DFT results

Q: What does r²SCAN+rVV10 with HSE06 band edges give for cubic Fe(110)/tetragonal Sm$_2$O$_2$Te(103) (remark: this method failed a lab check: a barrier's change between two metals on one substrate; 4f levels left out)?
A: The Schottky barrier height for electrons is 0.41 eV and the Schottky barrier height for holes is 1.61 eV.

Task: estimate the r²SCAN with HSE06 band edges result for a GdSi/Si(001) Schottky contact, with segregated Te (remark: this method failed its lab check; 4f levels left out).
Answer: Schottky barrier height for electrons 0.36 eV and Schottky barrier height for holes 0.76 eV

Q: What does r²SCAN with HSE06 band edges give for a RhGa/Si(110) Schottky contact (remark: this method failed its lab check)?
A: The Schottky barrier height for electrons is 0.66 eV and the Schottky barrier height for holes is 0.46 eV.

Task: estimate the r²SCAN+rVV10 with HSE06 band edges result for monolayer MoSe2 on Pd(110) (remark: this method failed a lab check: a barrier's change between two contacts, against spectra).
Answer: Schottky barrier height for electrons 0.963 eV and Schottky barrier height for holes 0.842 eV